First-principles data

formula; symmetry; theory; average Bader charge of Zr [e]; average Bader charge of Ga [e]; average Bader charge of Al [e]
ZrGa3Al2; Cmmm, #65; r2SCAN; 1.16; -0.75; 0.55